crystal; space group; system; method; remark; result
TiMo3; No. 225; -; PBEsol; -; "density of states within about 0.2 eV of the Fermi level 0.778 states/eV per atom; mean Fermi velocity 5.839 10⁵ m/s"
Ba2Rh; No. 164; -; r2SCAN; -; "density of states within about 0.2 eV of the Fermi level 0.679 states/eV per atom; mean Fermi velocity 4.358 10⁵ m/s"
In3NAs2; P3m1; -3% uniaxial strain along [0001]; optB88-vdW; -; density of states within about 0.2 eV of the Fermi level 0.115 states/eV per atom
YbHg; No. 221; -; r2SCAN+SOC; doubtful; "density of states within about 0.2 eV of the Fermi level 4.383 states/eV per atom; mean Fermi velocity 0.863 10⁵ m/s"
Sc2CH2; No. 164; -; rSCAN; -; density of states within about 0.2 eV of the Fermi level 0.112 states/eV per atom
YNi2; Fd-3m; -; WC; -; density of states within about 0.2 eV of the Fermi level 0.517 states/eV per atom
ordered Ge1.5Si1.5C; No. 160; -; BEEF-vdW; -; density of states within about 0.2 eV of the Fermi level 0.143 states/eV per atom
Co3NiGe4; No. 6; -; r2SCAN; -; density of states within about 0.2 eV of the Fermi level 0.427 states/eV per atom
MnV5Cr2; No. 139; -; HSE06; -; density of states within about 0.2 eV of the Fermi level 0.836 states/eV per atom
BaPd2Sb2; -; film, in (100) orientation,, thickness ≈ 7 Å, Pt substituted for the outermost Pd; HSEsol; -; density of states within about 0.2 eV of the Fermi level 0.416 states/eV per atom
MnPd2Li; No. 225; in the MnPd2Ga lattice; LDA; -; "density of states within about 0.2 eV of the Fermi level 0.324 states/eV per atom; mean Fermi velocity 5.591 10⁵ m/s; spin polarisation near the Fermi level -6.61 %; largest spin moment on one atom 3.688 μB"
Pd5Zn; No. 189; (10-10) surface, thickness t = 4.1 Å; LDA; -; density of states within about 0.2 eV of the Fermi level 1.770 states/eV per atom
AuMg4; No. 139; -; AM05; -; density of states within about 0.2 eV of the Fermi level 0.333 states/eV per atom
Mg2La2Sb2N; No. 139; -; r2SCAN+D3(BJ); -; density of states within about 0.2 eV of the Fermi level 0.329 states/eV per atom
ordered Pd4Te0.5S0.5; No. 81; sheared by +1.5% between the [110] and [001] axes; vdW-DF; -; density of states within about 0.2 eV of the Fermi level 0.481 states/eV per atom
IrRh; No. 166; -; HISS+SOC; -; "density of states within about 0.2 eV of the Fermi level 0.696 states/eV per atom; mean Fermi velocity 7.789 10⁵ m/s"
hexagonal WC; P-6m2; +2.4% uniaxial strain along [1-100]; r2SCAN; -; "density of states within about 0.2 eV of the Fermi level 0.136 states/eV per atom; energy relative to the unstrained cell 11.57 meV/atom; uniaxial stress, positive in tension 14.75 GPa"
Ti6AlSn; No. 123; -; LDA; -; density of states within about 0.2 eV of the Fermi level 1.144 states/eV per atom
HfFeB4; No. 65; (110) surface, thickness t = 11.1 Å; WC; -; density of states within about 0.2 eV of the Fermi level 0.467 states/eV per atom
KTlRuF6; No. 216; -; r2SCAN; doubtful: the average over energy may be far from the value at the Fermi level itself, and can even change the other way; density of states within about 0.2 eV of the Fermi level 0.879 states/eV per atom
TaNb6Ag; No. 200; -; r2SCAN+SOC; doubtful: the average over energy may be far from the value at the Fermi level itself, and can even change the other way; density of states within about 0.2 eV of the Fermi level 1.312 states/eV per atom
BaRhGa; P4/nmm; on the lattice of SrRhGa; LDA+U; -; density of states within about 0.2 eV of the Fermi level 0.486 states/eV per atom
V2Os; P-3m1; -; SOGGA11; -; "density of states within about 0.2 eV of the Fermi level 0.695 states/eV per atom; mean Fermi velocity 4.407 10⁵ m/s"
NbIr; No. 51; (100) surface, thickness t = 13.7 Å; r2SCAN+SOC; -; density of states within about 0.2 eV of the Fermi level 0.607 states/eV per atom
InNiSb; F-43m; -; HSE06; -; "density of states within about 0.2 eV of the Fermi level 0.264 states/eV per atom; mean Fermi velocity 9.291 10⁵ m/s"
MoPtAl2; No. 123; -; r2SCAN+SOC; -; density of states within about 0.2 eV of the Fermi level 0.683 states/eV per atom
TiPt2Al; No. 123; -; HSE06; -; "density of states within about 0.2 eV of the Fermi level 0.477 states/eV per atom; mean Fermi velocity 4.556 10⁵ m/s"
CaPtPb2O6; No. 65; under uniaxial strain of +1.5% in the [100] direction; MS-B86bl; doubtful: the average over energy may be far from the value at the Fermi level itself, and can even change the other way; density of states within about 0.2 eV of the Fermi level 0.317 states/eV per atom
CuSn2Sb; No. 166; -; LDA; -; "density of states within about 0.2 eV of the Fermi level 0.466 states/eV per atom; mean Fermi velocity 9.767 10⁵ m/s"
NiIr2Se4; No. 12; -; r2SCAN; -; density of states within about 0.2 eV of the Fermi level 0.718 states/eV per atom
Y3ZrSn2; No. 115; -; LDA; -; density of states within about 0.2 eV of the Fermi level 0.874 states/eV per atom
TiTa4; No. 166; -; HSE06; -; density of states within about 0.2 eV of the Fermi level 1.153 states/eV per atom